Calculated properties

Task: estimate the r2SCAN+rVV10 result for indium sulfide (Cmc2_1).
Answer: hole DOS mass mdh 4.5 m_0, valence band effective density of states Nv at 300 K 2.4e+20 per cm³ and energy offset between the first and second valence bands 0.00 eV

Task: estimate the r2SCAN+U+rVV10 result for RbTl2CrBr6 (R-3).
Answer: net magnetization 0.10 T